When the neutral Vac_Pd defect in In4PdSr in Cmcm (Pd-rich) is calculated with DFT-r2SCAN, the formation energy before geometry optimization is 1.90 eV and the net moment change is 0.0 Bohr magnetons.

When a neutral O vacancy in Sr3Ga2O6 in I4/mmm (site 8g at 0 0.5 0.08, O-rich) is calculated with DFT-r2SCAN, the formation energy before geometry optimization is 4.86 eV and the net moment change is 0.0 Bohr magnetons.

We ran DFT-r2SCAN on the neutral Vac_La defect in MoLa6O12 in R-3 (La-rich) and found that its formation energy before geometry optimization is 14.95 eV and its net moment change is 1 Bohr magnetons.